DFT results

Crystal & Space group & Theory & Elastic modulus C44 [GPa] & Poisson's ratio (Voigt–Reuss–Hill average) & Longitudinal wave speed cL in a polycrystal [km/s] & vt (polycrystal) [km/s] & Debye temperature from elastic constants [K] \\
\hline
NbIr4Al5 & #123 & PET-OMat-S (machine-learned potential) & 121.6 & 0.279 & 5.438 & 3.013 & 411.2 \\